DFT results

| compound | symmetry | system | method | hole deformation potential Ξ$_{h}$ [eV] |
|---|---|---|---|---|
| BeCdGe2P4 | I-4 | - | strained cells' levels (r2SCAN, without spin-orbit coupling) | 2.4 |
| NaAgIn$_{2}$Se$_{4}$ | R$\bar{3}$m, No. 166 | temperature: 600, bands: hse06, carriers: holes, doping: 19 | strained cells' levels (r2SCAN, without spin-orbit coupling) | 1.5 |